First-principles data

[HSE] Ta3Pd [#223]: volume of the unit cell = 137.7 Å³, number of formula units Z = 2
[vdW-DF2] Ge3H12GaN [R3m]: volume of the unit cell (hexagonal axes) = 701.3 Å³, number of atoms in the cell = 51
[DFT-LDA] GdScO3 (gadolinium scandate) [#156]: volume of the unit cell (Z = 1) = 60.32 Å³
[GGA-PBEsol] ScNb2O6 [#4]: volume of the unit cell = 211.7 Å³, number of atoms in the cell = 18, volume per atom = 11.76 Å³
[PET-OMat-S (machine-learned potential)] LiGaC [F-43m]: volume of the unit cell (Z = 4) = 124.2 Å³
[AM05] YAlN2 [#123]: volume of the unit cell = 47.87 Å³, number of atoms in the cell = 4
[PBE+D3] ordered Sn0.5Si0.5O2 [#65]: volume of the unit cell (12 atoms) = 122.5 Å³
[MACE-MPA-0 (machine-learned potential)] NbB3 [R-3m]: volume of the unit cell (hexagonal axes, Z = 6) = 238.7 Å³
[GGA-PBEsol] CaFe4Sb12 [#204]: volume of the unit cell = 744.9 Å³, number of atoms in the cell = 34
[r²SCAN] TcSb [#62]: volume of the unit cell = 147.2 Å³, number of atoms in the cell = 8, volume per atom = 18.40 Å³
[r2SCAN+U] NiNpSn2O8 [#65]: volume of the unit cell = 297.6 Å³, number of atoms in the cell = 24
[r²SCAN] TiTaO4 [Cmmm]: volume of the unit cell (12 atoms) = 134.8 Å³
[GGA-PBEsol] Hf2Se [P63/mmc]: volume of the unit cell = 121.7 Å³, number of formula units Z = 2
[r²SCAN] Ta3NbV4O20 [#6]: volume of the unit cell = 460.6 Å³, number of formula units Z = 1
[GGA-PBEsol] Cu2MnSnS4 (copper manganese tin sulfide) [#42]: volume of the unit cell (32 atoms) = 626.9 Å³, volume per atom = 19.59 Å³
[r²SCAN] YAuGa6 [P4/mmm]: volume of the unit cell (8 atoms) = 152.9 Å³
[r²SCAN] PaUTiO6 [#7]: volume of the unit cell (18 atoms) = 225.9 Å³
[PET-MAD-S 1.6 (machine-learned potential)] Na3YCl6 (sodium yttrium chloride) [#148]: volume of the unit cell (hexagonal axes) = 795.9 Å³, number of atoms in the cell = 30
[r²SCAN] PdUO4 [P21/c]: volume of the unit cell = 165.8 Å³, number of formula units Z = 2
[PET-OMat-S+D3(BJ) (machine-learned potential)] CsCu2Cl3 [Cmcm]: volume of the unit cell (24 atoms) = 606.0 Å³, volume per atom = 25.25 Å³
[r²SCAN] WAu6Sn [P4/mmm]: volume of the unit cell (Z = 1) = 144.1 Å³
[HSE] MgGeP2O8 [#12]: volume of the unit cell = 253.2 Å³, number of atoms in the cell = 24, volume per atom = 10.55 Å³
[MACE-MPA-0 (machine-learned potential)] ZrGeSi2O8 [#82]: volume of the unit cell = 237.4 Å³, number of atoms in the cell = 24
[vdW-DF2] Cr2AlC MAX phase [P63/mmc]: volume of the unit cell (Z = 2) = 93.76 Å³